First-principles data

- tetragonal AlIn₂Zr₃ (P4/mmm): r2SCAN+SOC unit cell volume 126.2 Å³, number of formula units Z 1
- rhombohedral C₃H₁₂BN (R3m): rVV10 volume of the conventional unit cell (hexagonal axes) 388.5 Å³, number of formula units Z 3, volume per atom 7.618 Å³
- In3P2As (C2221): PET-OMat-S (machine-learned potential) unit cell volume (24 atoms) 659.3 Å³, volume per atom 27.47 Å³
- tetragonal Ga₄RhLaGe₂ (P4/mmm): LDA unit-cell volume 145.9 Å³, number of formula units Z 1
- tetragonal ZrHfSi₂Se₂ (P4mm): r2SCAN+rVV10 cell volume V (6 atoms) 111.1 Å³, volume per atom 18.51 Å³
- tetragonal UNa₂F₆ (P4/nmm): r2SCAN+U cell volume 245.5 Å³, number of formula units Z 2
- orthorhombic tridymite (SiO₂) (C222₁): PBEsol conventional cell volume 369.3 Å³, number of formula units Z 8, volume per atom 15.39 Å³
- monoclinic Bi₂Sb₂SSeTe₄ (Cm): r2SCAN+D3(BJ) cell volume 624.7 Å³, number of formula units Z 2
- trigonal Sr₂SeI₂ (P-3m1): r2SCAN+rVV10 cell volume 194.2 Å³, number of atoms in the cell 5, volume per atom 38.84 Å³
- tetragonal FeMnGd₂Si₂ (P-4m2): SevenNet-l3i5 (machine-learned potential) conventional cell volume 109.7 Å³, number of formula units Z 1
- Ba3Hf2TaNbO12 (Cmme): HSE06 unit cell volume (76 atoms) 1092 Å³, volume per atom 14.37 Å³
- CaZrAu2Ga2 (P-6m2): r2SCAN volume of the unit cell 121.5 Å³, number of atoms in the cell 6
- LiYW2O8 (P2): r2SCAN volume of the conventional unit cell 148.0 Å³, number of atoms in the cell 12
- monoclinic Al₅Ru₃Mo₃ (Cm): LDA volume of the conventional unit cell 313.3 Å³, number of atoms in the cell 22
- tetragonal AlNaO₂ (I-42d): M06-SX unit cell volume (16 atoms) 193.5 Å³, volume per atom 12.09 Å³
- rhombohedral Al₃Ga₂As₄Sb (R3m): PET-OMat-S (machine-learned potential) unit cell volume (hexagonal axes) 748.3 Å³, number of atoms in the cell 30
- monoclinic Ag₃Sc₃Te₄Se₂ (C2/m): SCAN+rVV10 unit cell volume 585.7 Å³, number of atoms in the cell 24
- Tc3GaAl2Si3 (Pmmn): HSEsol unit-cell volume 235.4 Å³, number of formula units Z 2
- tetragonal Ir₂YGeP (I4mm): r2SCAN cell volume V 165.1 Å³, number of atoms in the cell 10, volume per atom 16.51 Å³
- orthorhombic AlZr₂SiGe (Imm2): HSE06 volume of the conventional unit cell 175.5 Å³, number of atoms in the cell 10
- orthorhombic Bi₂CaO₄ (Imma): PBE unit-cell volume (28 atoms) 488.7 Å³
- rhombohedral Ba₂GeAl (R3m): HISS unit-cell volume (hexagonal axes, 12 atoms) 469.8 Å³, volume per atom 39.15 Å³
- orthorhombic Hf₃ZrSi₂Ge₂ (Pmm2): PBEsol unit cell volume 142.9 Å³, number of atoms in the cell 8
- tetragonal Al₅NiHf (P4/mmm): r2SCAN-L conventional cell volume 110.8 Å³, number of formula units Z 1, volume per atom 15.83 Å³
- cubic Rh₃AlCo₂S₈ (P4₃32): r2SCAN+rVV10 cell volume (Z = 4) 945.3 Å³, volume per atom 16.88 Å³
- cubic ScHf₃N₄ (Pm-3m): PBE unit-cell volume (Z = 1) 93.21 Å³, volume per atom 11.65 Å³
- Ir3RhCo4Al8 (P4/mmm): MACE-MPA-0 (machine-learned potential) unit cell volume (16 atoms) 204.2 Å³
- orthorhombic Ag₄Sr₂TeS₃ (Amm2): HSE06 volume of the conventional unit cell 464.3 Å³, number of formula units Z 2, volume per atom 23.22 Å³
- monoclinic Ir₂Ho₂Si (C2/c): r2SCAN cell volume 387.4 Å³, number of formula units Z 4
- trigonal CrLiCs₂H₆ (P-3m1): MACE-MPA-0 (machine-learned potential) unit-cell volume 170.0 Å³, number of formula units Z 1
- monoclinic W₂CrFeN₄ (P2₁/m): r2SCAN conventional cell volume 155.7 Å³, number of formula units Z 2
- tetragonal AlCu₂BSe₄ (I-4): r2SCAN cell volume V 307.3 Å³, number of formula units Z 2